First-principles data

GaInSb2 [#8] was studied in PET-OMat-S (machine-learned potential), where its cell volume V equals 211.1 Å³, its number of formula units Z equals 2 and its volume per atom equals 26.38 Å³.